{"formula": "K₂FeCl₆", "sg": "Fm3̄m", "xc": "DFT-PBE", "density ρ [g cm⁻³]": 2.39, "atomization energy per atom [eV atom⁻¹]": 2.96}
{"formula": "Be(BF₄)₂ (beryllium tetrafluoroborate)", "sg": "I4̄2d", "xc": "DFT-r2SCAN", "ΔEf [eV atom⁻¹]": -3.10}
{"formula": "ZrCuSb", "sg": "P6₃/mmc", "xc": "r2SCAN, from the optical spectrum", "plasma frequency of the conduction electrons [eV]": 2.57}
{"formula": "RuPtAgAl", "sg": "F4̄3m", "xc": "DFT-PBEsol", "minimum optical phonon frequency ω_min at the Γ point (imaginary modes negative) [cm-1]": 137.3, "electron-phonon coupling strength λ": 0.423, "electron mean free path (EMFP) at 300 K [nm]": 3.968}
{"formula": "1T-tantalum carbosulfide", "sg": "P3̄m1", "xc": "DFT-PBE", "ΔEf [eV atom⁻¹]": -0.95}
{"formula": "Rb₄I₃Br", "sg": "Pm3̄m", "xc": "PET-OMAD-S (machine-learned potential)", "G_VRH [GPa]": 5.23, "Young's modulus (Voigt–Reuss–Hill average) [GPa]": 13.45, "Γ-point frequency of the computational cell's topmost phonon branch [cm-1]": 81.70, "alloy formation enthalpy from the Fm3̄m parent compounds RbI and RbBr [meV/atom]": 10.50, "Poisson's ratio νH in the Hill approximation": 0.285, "vL (polycrystal) [km/s]": 2.207}
{"formula": "CsFePdF₆", "sg": "Imma", "xc": "r2SCAN+rVV10", "maximum atomic magnetic moment μ_max [Bohr magnetons]": 3.97, "μ0M [T]": 0.24}
{"formula": "CsBS2", "sg": "I4/mcm", "xc": "DD-r2SCANH with spin-orbit coupling", "excess of the smallest direct bandgap over the fundamental bandgap at the DD-r2SCANH level [eV]": 0.00}
{"formula": "SrCu₂O₂", "sg": "I4₁/amd", "case": "N atom occupying an O lattice site (N(O))", "xc": "the study of a defect (r2SCAN, against HSE06's band edges)", "mid-gap defect formation energy in the most favourable chemical-potential limit [eV]": 3.15}
{"formula": "ZrHf₂S₄Se₂", "sg": "P3m1", "case": "+1% biaxial strain in the (0001) plane, other dimensions held", "xc": "r2SCAN+rVV10", "electron effective mass [mₑ]": 0.61}
{"formula": "TlHCO₂ (thallous formate)", "sg": "C2/c", "xc": "DFT-r2SCAN", "density ρ [g cm⁻³]": 4.87, "E_hull (compound itself excluded from the hull) [meV/atom]": 134, "atomization energy per atom [eV atom⁻¹]": 4.46}
{"formula": "Ba₃AlN₃", "sg": "P6₃/m", "xc": "DFT-HSE06", "calculated min. direct gap [eV]": 1.22}
{"formula": "γ-TiAl", "sg": "P4/mmm", "case": "at 2 GPa", "xc": "PET-OMat-S (machine-learned potential)", "minimum optical phonon frequency ω_min at the Γ point (imaginary modes negative) [cm-1]": 267.7}
{"formula": "CdHgSSe(112̄0) surface", "sg": "R3m", "case": "4.2 Å film", "xc": "DFT-r2SCAN", "calculated energy gap [eV]": 1.84}
{"formula": "Cu2CrOsO6", "sg": "R3", "xc": "DFT-r2SCAN", "remark": "the magnetic order is undecided", "magnetic moment per atom [μ_B/atom]": 0.20}
{"formula": "CaNd₄S₅F₄", "sg": "P4/nmm", "xc": "DFT-r2SCAN", "density ρ [g cm⁻³]": 5.40, "E_hull (compound itself excluded from the hull) [meV/atom]": 18}
{"formula": "SmPdAs", "sg": "P6̄2m", "xc": "DFT-PBE", "density ρ [g cm⁻³]": 9.00, "E_hull (compound itself excluded from the hull) [meV/atom]": 21, "density of states at the Fermi level [per eV per atom]": 0.11}
{"formula": "KI", "sg": "Fm-3m", "xc": "DFT-r2SCAN", "calculated energy gap [eV]": 4.58, "experiment": "band gap = 6.0 eV (rocksalt)"}
{"formula": "β-LiAl", "sg": "Fd-3m", "case": "+3% uniaxial strain along [111], other dimensions held", "xc": "DFT-PBE", "calculated energy gap [eV]": 0.00, "experiment": "unstrained LiAl (NaTl type, Fd-3m): band gap = 0 eV (metallic, no gap)"}
{"formula": "PbSn₂P₃", "sg": "C2/m", "xc": "r2SCAN+rVV10", "magnetic moment per atom [μ_B/atom]": 0.00}
{"formula": "CoSn-type NiIn", "xc": "DFT-r2SCAN", "shear modulus [GPa]": 58, "modulus of elasticity [GPa]": 150}
{"formula": "CsCl-type caesium bromide", "sg": "Pm3̄m", "xc": "r2SCAN+rVV10", "mean atomic volume [A^3/atom]": 38.7}
{"formula": "CaAlBS4", "sg": "I-4", "xc": "DFT-r2SCAN", "bulk modulus B0 [GPa]": 50}
{"formula": "LiIrS₂", "sg": "P3̄m1", "case": "temperature: 300", "xc": "DFT-r2SCAN", "Γ_4ph/Γ_total of heat-carrying phonons at 300 K (r2SCAN, BTE) [%]": 9, "MFP below which phonons contribute 50% of κ_lat at 300 K (r²SCAN, BTE) [nm]": 40.8}
{"formula": "rock-salt potassium hydride", "xc": "DFT-PBEsol", "unit-cell parameter a [angstrom]": 5.604, "density ρ [g cm⁻³]": 1.514, "average nearest-neighbor distance [angstrom]": 2.802, "experiment": "a = 5.708 Å (fcc), density = 1.43 g/cm³ (298 K)"}
{"formula": "body-centered cubic radium(110) surface", "case": "10.7 Å film", "xc": "DFT-PBEsol", "vacuum work function [eV]": 2.38}
{"formula": "Ti2TaTc", "sg": "P4mm", "xc": "r2SCAN+rVV10", "ΔEf [eV atom⁻¹]": -0.27}
{"formula": "δ-Pd2Al3", "sg": "P-3m1", "xc": "WC", "electronic density of states near the Fermi level (within about 0.2 eV) [states/eV per atom]": 0.234}
{"formula": "4H-gallium monoselenide", "case": "sheet, 1 layer", "xc": "PET-OMAD-S+D3(BJ) (machine-learned potential)", "cleavage energy [J m-2]": 0.48}
{"formula": "ZrTe₃Cl₆", "sg": "P2", "xc": "HSE06 with spin-orbit coupling", "Rashba parameter at the valence band maximum (HSE06) [eV Å]": 0.55, "overall weight of one spin axis in the CB-edge spin texture with the HSE06 hybrid functional [%]": 70, "offset of the smallest direct gap above the band gap from the HSE06 hybrid functional with spin-orbit interaction [eV]": 0.08, "overall single-axis fraction of the VBM spin texture (HSE06) [%]": 80, "valley splitting at the valence band maximum (HSE06) [meV]": 0.000}
{"formula": "matlockite-type strontium fluoride iodide", "xc": "DFT-PBE", "calculated min. direct gap [eV]": 4.34}
{"formula": "PbYO₂Br", "sg": "I4mm", "xc": "r2SCAN+rVV10", "density ρ [g cm⁻³]": 6.74, "E_hull (compound itself excluded from the hull) [meV/atom]": 82, "atomization energy per atom [eV atom⁻¹]": 5.41}